Computed values

r2SCAN with HSE06 band edges gives α-AgI3O8 (remark: only lower bounds) a p-type Fermi-level pinning energy relative to the valence band maximum of 0.65 eV.
r2SCAN predicts that La4ZnGeO (space group No. 63) has a reflectivity (450 nm) of 45 %, a reflectivity (550 nm) of 48 %, a reflectivity (633 nm) of 54 % and a reflectivity (650 nm) of 54 %.